Computed values

We ran HSE06 on trigonal Mg2ZnAs2 (P3m1) (temperature: 300) and found that its κph at 300 K along the most thermally conductive direction, from the BTE at the HSE06 level is 1.99 W/m·K, its orientation-averaged phonon thermal conductivity at 300 K excluding phonon-isotope scattering (BTE with the HSE06 hybrid functional) is 1.75 W/m·K, its fractional four-phonon scattering rate Γ4/Γ_tot of heat-carrying phonons at 300 K from the HSE06 Boltzmann transport equation (BTE) is 12.0 %, its phonon mean free path at 50% cumulative lattice thermal conductivity at 300 K (BTE, HSE06) is 7.8 nm, its aa component of the lattice thermal conductivity tensor at 300 K (phonon Boltzmann equation, DFT-HSE06) is 1.99 W/m·K and its κ_lat along the b axis at 300 K from the phonon Boltzmann equation in HSE06 is 1.99 W/m·K. When tetragonal ordered Ga0.75Al0.25P (I-42m) is calculated with HSE06, the κph at 300 K along the most thermally conductive direction, from the BTE at the HSE06 level is 58.77 W/m·K.